compound, space group, theory, result
SiGeS4, P2_1, r2SCAN+D3(BJ), unit cell volume (12 atoms) 282.8 Å³
calcite-type scandium borate, -, PBE, "unit cell volume (hexagonal axes, Z = 6) 307.5 Å³"
B1 barium selenide, -, LDA, unit cell volume 273.1 Å³; number of formula units Z 4
Sc2InGaSe6, P-3m1, SevenNet-l3i5 (machine-learned potential), unit cell volume 268.4 Å³; number of formula units Z 1
Ba2TiMoS6, P-3m1, PBEsol, unit cell volume (10 atoms) 217.7 Å³; volume per atom 21.77 Å³
CdAl, P63/mmc, r²SCAN, unit cell volume 230.6 Å³; number of formula units Z 6
Sr9In2As6Te3, Pmmn, r2SCAN+rVV10, unit cell volume (40 atoms) 1289 Å³
IrPtAg2Al4, P4mm, r2SCAN+SOC, unit cell volume (8 atoms) 120.9 Å³; volume per atom 15.11 Å³
Lu2YAlO6, I4/m, PBEsol, unit cell volume (Z = 2) 235.9 Å³; volume per atom 11.79 Å³
Y5Si3H, P6_3/mcm, PET-MAD-S 1.6 (machine-learned potential), unit cell volume (18 atoms) 391.5 Å³
Al4N2PAs, P3m1, PBEsol, unit cell volume 123.2 Å³; number of atoms in the cell 8
SnGe3, P6_3mc, PBEsol, unit cell volume 205.6 Å³; number of atoms in the cell 8
Re3S3I2Cl, P-1, PBE, unit cell volume 597.2 Å³; number of formula units Z 2; volume per atom 33.18 Å³
Rh2O3, R-3c, B3LYP, unit cell volume (hexagonal axes) 324.9 Å³; number of formula units Z 6
KAsSe2, Cc, vdW-DF3-opt2, unit cell volume (32 atoms) 960.6 Å³; volume per atom 30.02 Å³
ZnBH5, C2/c, HSE06, unit cell volume (28 atoms) 238.9 Å³; volume per atom 8.531 Å³